Calculated properties

Q: What does r2SCAN give for double perovskite Sr2InSbO6 (at 600 kelvin)?
A: The frequency below which heat is carried in 100 nm grains (50%) is 72 cm-1 and the frequency below which heat is carried in 100 nm grains (90%) is 549 cm-1.

Task: estimate the r2SCAN result for Y2Co3Al (space group No. 194).
Answer: states at the Fermi level per eV per atom of its element (Y 4d) 0.43, states at the Fermi level per eV per atom of its element (Co 3d) 0.67 and states at the Fermi level per eV per atom of its element (Al 3p) 0.44

Task: estimate the r2SCAN result for KVOF4 (space group No. 14).
Answer: quadrupole coupling size (V) 2.17 MHz, highest NQR line (V) 0.448 MHz, field gradient Vzz (O) 1.18 ×10²¹ V/m², field gradient's asymmetry (O) 0.83, quadrupole coupling size (O) 0.732 MHz and highest NQR line (O) 0.199 MHz

Q: What does HSE06 give for LaY4P5 (space group No. 71)?
A: The calculated band gap is 0.0 eV.